First-principles data

Calculations on GeSiCSn (R3m) with DFT-LDA yield a volume of the unit cell (hexagonal axes) of 424.6 Å³ and a number of atoms in the cell of 24.

With HSE06+D3, we obtain for β-HgCu$_2$I$_4$ a volume of the unit cell (14 atoms) of 433.9 Å³.